Crystal, Space group, Theory, Calculated VBM–CBM gap [eV]
rhombohedral CaNiO3, R-3c, r2SCAN+U, 0.0